DFT results

compound & symmetry & functional & mean Bader basin volume (C) [Å³] & mean Bader basin volume (H) [Å³] & mean Bader basin volume (O) [Å³] & mean Bader basin volume (N) [Å³] & mean Bader basin volume (S) [Å³] \\
\hline
C8H5NOS2 & Pna21 & r2SCAN+rVV10 & 10.2 & 6.0 & 18.2 & 15.2 & 24.0 \\